Calculated properties

- amorphous Sn71Mg29 oxide: r²SCAN+rVV10 (remark: a learned potential made the glass) harmonic specific heat at 500 K 0.507 J/(g K), harmonic specific heat at 600 K 0.525 J/(g K)
- B3CNi8 (P422, no. 89), (110) in-plane biaxial strain of +1.2%: HSE06 calculated energy band gap 0.00 eV
- AgS3Ta (Cmcm, no. 63), p-type carriers: r²SCAN + spin-orbit coupling (remark: The undoped crystal's own electrons and holes change the coefficient by 10 μV/K or more up to 10¹⁹ per cm³ at 300 K, up to 10²⁰ at 600 K and up to 10²⁰ at 900 K, and the second set's often at heavier doping and lower temperature too. Those values hang on the gap, and on giving electrons and holes the same relaxation time. r2SCAN usually makes a gap too narrow. HSE06 gives these bands a gap of 0.41 eV) maximum S²σ/τ at 900 K for abs(S) ≥ 100 μV/K 19 ×10¹⁰ W/(m K² s)
- NSiTi2 (R-3m, no. 166): PBEsol+DMFT maximum long-time d-shell magnetic moment in the paramagnetic phase 0.119 μB, largest instantaneous d-shell moment m_inst 1.557 μB, QP mass enhancement 1.177